Simulation summary

According to HSE, Na2HgZrO4 (P2/c) has a calculated band gap of 2.9 eV.
At the r²SCAN+U shifted to the HSE06 gap level, VBaO3 (#1) shows a calculated onset above band gap of 0.14 eV, an onset of direct absorption at 10 per μm of 1.94 eV, a direct absorption at 589 nm of 17 per μm and an efficiency of an ideal solar cell 0.5 μm thick by direct absorption of 25.0 %.